Simulation summary

Within r2SCAN meta-GGA, FeAsP (Pmn2_1, #31) is found to have a total magnetic moment per formula unit of 0.00 μB. MnFeNi2 (I-4m2, #119) was studied in GGA-PBEsol (remark: not the ground state), where its net magnetic moment equals 2.17 μB per formula unit. Fe2S3 (R-3, #148) was studied in BEEF-vdW (remark: another spin order may be lower), where its total magnetic moment equals 2.05 μB/formula unit. Within r2SCAN meta-GGA, Ti3Rh2In3 (P-62m, #189) is found to have a net magnetic moment per formula unit of 0.00 μB. Within r²SCAN+rVV10, Ca2AcCu3O6 (C2/m) is found to have a net magnetic moment of 0.00 μB/formula unit. Within r2SCAN meta-GGA, CrB2O6 (P-1, #2) is found to have a magnetic moment per formula unit of 0.00 μB. Ba2SrRuS6 (I4/m, #87) was studied in r2SCAN meta-GGA, where its magnetic moment per formula unit equals 0.12 μB. calcite CaCO3 was studied in HSE06 hybrid DFT, where its net magnetic moment equals 0.00 μB per formula unit. Y4Fe3In16 (P4/mmm) was studied in r2SCAN meta-GGA, where its net moment per formula unit equals 0.00 μB. Within r2SCAN meta-GGA, K4PtO5 (C2, #5) is found to have a net magnetic moment of 0.00 μB per formula unit. Within r2SCAN meta-GGA, NiTi11O24 (C2/m) is found to have a total magnetic moment of 0.00 μB/formula unit. La2WO6 (I-42m) was studied in GGA-PBE, where its magnetic moment equals 0.00 μB per formula unit. Within GGA-PBEsol, YTiFe4 (F-43m) (remark: doubtful) is found to have a magnetic moment per formula unit of 5.77 μB. Within PBE+U, Sr4RuFeO8 (Cmmm, #65) is found to have a total spin moment per formula unit of 0.00 μB. Within optPBE-vdW, TlFeBr3 (Pnma, #62) (remark: other calculations of this phase find no net moment) is found to have a magnetic moment per formula unit of 4.0 μB. Within r2SCAN meta-GGA, Mn2C (Pnnm, #58) is found to have a magnetic moment of 5.31 μB/formula unit. Within HSE06 hybrid DFT, MgB2O4 (I-4, #82) is found to have a total magnetic moment of 0.00 μB/formula unit. Within HSE06 hybrid DFT, Ag4MnNiGe2S8 (Amm2, #38) (remark: another spin order may be lower) is found to have a net magnetic moment of 7.00 μB per formula unit. double perovskite Sr2ZnOsO6 was studied in r2SCAN meta-GGA, where its magnetic moment equals 2.0 μB/formula unit. NiPt (R-3m, #166) was studied in GGA-PBEsol, where its magnetic moment equals 0.98 μB per formula unit. ScMoO3 (R-3) was studied in r²SCAN+U, where its net magnetic moment per formula unit equals 0.00 μB. Co21Ni2Pt (Immm) was studied in GGA-PBEsol (remark: another spin order may be lower), where its magnetic moment equals 35.78 μB per formula unit. Fe2TeO6 (P2_1, #4) was studied in r²SCAN+U+rVV10, where its total magnetic moment equals 0.00 μB per formula unit. Within r²SCAN+rVV10, La4ZnSb2 (I-42d, #122) is found to have a total magnetic moment of 0.00 μB/formula unit.